When LuYO2(O2) [Cm] is calculated with r2SCAN, the largest longitudinal e is 0.23 C/m², the largest longitudinal d is 3.1 pC/N, the largest shear d is 4.3 pC/N, the size of hydrostatic d is 0.3 pC/N, the largest longitudinal g is 30.9 mV m/N and the largest thickness coupling k2 is 0.3 %. When CdAsP [I2_12_12_1, no. 24] is calculated with r2SCAN, the largest longitudinal e is 0.16 C/m², the largest longitudinal d is 2.5 pC/N, the largest shear d is 13.7 pC/N, the size of hydrostatic d is 0.0 pC/N, the largest longitudinal g is 17.8 mV m/N and the largest thickness coupling k2 is 0.2 %. When ZnMnGa4Se8 [P-4, no. 81] is calculated with r2SCAN+rVV10 and HSE06, the largest longitudinal e is 0.10 C/m², the largest longitudinal d is 1.4 pC/N, the largest shear d is 3.4 pC/N, the size of hydrostatic d is 0.0 pC/N, the largest longitudinal g is 17.4 mV m/N and the largest thickness coupling k2 is 0.1 %. When genthelvite (Zn4Be3Si3O12S) is calculated with r2SCAN, the largest longitudinal e is 0.08 C/m², the largest longitudinal d is 0.6 pC/N, the largest shear d is 1.0 pC/N, the size of hydrostatic d is 0.0 pC/N, the largest longitudinal g is 10.3 mV m/N and the largest thickness coupling k2 is 0.0 %. When Cu2CdGeSe2S2 [C2, no. 5] is calculated with r2SCAN, the largest longitudinal e is 0.17 C/m², the largest longitudinal d is 2.4 pC/N, the largest shear d is 5.1 pC/N, the size of hydrostatic d is 0.2 pC/N, the largest longitudinal g is 21.3 mV m/N and the largest thickness coupling k2 is 0.2 %. We ran r2SCAN+rVV10 and r2SCAN on W3MoTe2Se6 [P-6m2] and found that its largest longitudinal e is 0.09 C/m², its largest longitudinal d is 0.6 pC/N, its largest shear d is 1.2 pC/N, its size of hydrostatic d is 0.0 pC/N, its largest longitudinal g is 4.1 mV m/N and its largest thickness coupling k2 is 0.0 %. When NiSc2TiO6 [R3, no. 146] is calculated with r2SCAN+U and HSE06, the largest longitudinal e is 1.56 C/m², the largest longitudinal d is 6.4 pC/N, the largest shear d is 5.3 pC/N, the size of hydrostatic d is 5.6 pC/N, the largest longitudinal g is 34.8 mV m/N and the largest thickness coupling k2 is 5.1 %. We ran r2SCAN+U and HSE06 on InGaVF6 [P312, no. 149] and found that its largest longitudinal e is 0.05 C/m², its largest longitudinal d is 1.4 pC/N, its largest shear d is 3.3 pC/N, its size of hydrostatic d is 0.0 pC/N, its largest longitudinal g is 19.8 mV m/N and its largest thickness coupling k2 is 0.0 %. We ran r2SCAN+rVV10 and r2SCAN on Ag3VSe4 [P-43m] and found that its largest longitudinal e is 0.13 C/m², its largest longitudinal d is 14.5 pC/N, its largest shear d is 25.1 pC/N, its size of hydrostatic d is 0.0 pC/N, its largest longitudinal g is 229 mV m/N and its largest thickness coupling k2 is 0.9 %. When CrTaO4 [I4_1md, no. 109] is calculated with r2SCAN+U and HSE06, the largest longitudinal e is 0.41 C/m², the largest longitudinal d is 1.6 pC/N, the largest shear d is 4.0 pC/N, the size of hydrostatic d is 0.1 pC/N, the largest longitudinal g is 7.8 mV m/N and the largest thickness coupling k2 is 0.2 %. When Zr2TiSnO8 [P2, no. 3] is calculated with r2SCAN, the largest longitudinal e is 1.63 C/m², the largest longitudinal d is 8.4 pC/N, the largest shear d is 18.3 pC/N, the size of hydrostatic d is 3.1 pC/N, the largest longitudinal g is 39.2 mV m/N and the largest thickness coupling k2 is 4.1 %.